First-principles data

ordered Sr0.5Ca1.5Ge (space group Pmc21), Ca-site Li (Li_Ca), site 2b at 0.5 0.18 0.67, in the growth that favours it most by r²SCAN with HSE06 band edges -> defect formation enthalpy with the Fermi energy at midgap 0.18 eV